r²SCAN+U predicts that Ba2MnO3 [#15] has a ΔE_hull of 0.0 meV/atom and a crystal density of 5.86 g/cm^3.